r2SCAN run on Ag₃VCl₂F₆ [C2/m] finished: unit cell volume (Z = 2) = 400.8 Å³, volume per atom = 16.70 Å³
PBEsol run on Pb₄SSeTe₂ [P4mm] finished: cell volume V = 243.1 Å³, number of formula units Z = 1, volume per atom = 30.38 Å³
SevenNet-l3i5 (machine-learned potential) run on LiAgGa₂S₄ [I-42m] finished: cell volume V (16 atoms) = 337.4 Å³
r2SCAN run on NiPt₃S₄ [Fmmm] finished: unit-cell volume (Z = 4) = 573.9 Å³
PET-MAD-S 1.6 (machine-learned potential) run on CsK3Se2 [P-4m2] finished: cell volume V = 245.8 Å³, number of formula units Z = 1
r2SCAN run on MnV₂B₄ [Imm2] finished: cell volume V (14 atoms) = 116.8 Å³
r2SCAN run on ScRh6Ir [Fm-3m] finished: volume of the conventional unit cell = 453.8 Å³, number of formula units Z = 4
PBEsol run on ScIn₅B₂N₈ [P3m1] finished: unit cell volume = 209.5 Å³, number of atoms in the cell = 16
r²SCAN+U run on Sr3Cr2TiO9 [C2] finished: cell volume (Z = 2) = 342.3 Å³, volume per atom = 11.41 Å³
PBEsol run on In₆GaNAs₆ [R3m] finished: cell volume (hexagonal axes, 42 atoms) = 1084 Å³
PBE run on Bi₂NbBr₂ [Immm] finished: unit-cell volume (20 atoms) = 741.8 Å³
MACE-MPA-0 (machine-learned potential) run on Hf₃ZrC₂N₂ [P4mm] finished: cell volume V (8 atoms) = 97.74 Å³
r2SCAN run on Ce₂USe₃S₃ [P-62m] finished: volume of the unit cell = 201.2 Å³, number of formula units Z = 1
MS2 run on Al₃P₂As [P3m1] finished: cell volume V = 127.8 Å³, number of atoms in the cell = 6
r2SCAN run on TlYP₂S₆ [P2₁] finished: unit cell volume = 481.6 Å³, number of atoms in the cell = 20, volume per atom = 24.08 Å³
BLYP run on BaHgF₂Cl₂ [R-3m] finished: volume of the unit cell (hexagonal axes) = 518.1 Å³, number of formula units Z = 3, volume per atom = 28.79 Å³